First-principles data

Task: estimate the r2SCAN result for trigonal CNS2Ti4 (space group No. 164).
Answer: unit cell volume 98.48 Å³ and number of atoms in the cell 8